DFT results

Formula & Space group & System & Method & Wavenumber of the lowest-lying optical phonon at the Brillouin zone centre (negative if imaginary) [1/cm] \\
\hline
K4H2ClBr & P2/m & -1.5% biaxial strain in the (001) plane & DFT-HSE06 & 57.52 \\
Fe5NiGa2 & I4/mmm & -3% biaxial strain in the (100) plane & DFT-HSE06 & 76.55 \\
Nb2GaC MAX phase & P63/mmc & +2.4% biaxial strain in the (10-10) plane & CHGNet 0.3.0 (machine-learned potential) & 23.35 \\
PtNiCuAl₃ & Amm2 & - & DFT-PBEsol & 106.5 \\
Mn₂FeAl₃ & P4/mmm & under +6.75% shear between [001] and [110] & SevenNet-0 (machine-learned potential) & 122.3 \\
LuBi2O4Cl & P4/mmm & on the lattice of SmBi2O4Cl & DFT-PBEsol & 52.50 \\
ScZn₅ & F4̄3m & - & DFT-PBEsol & 73.37 \\
Zr₅Ga & P4/mmm & - & DFT-HSE06 & 77.74 \\